r²SCAN predicts that Au4 In1 (20-1) (C2/m) (a half layer of In termination above Au) has a surface energy of 0.87 J/m2.
r²SCAN+rVV10 gives K3 Se6 Sr2 U1 (C2/m) a mean electron effective mass of 6.40 m_e.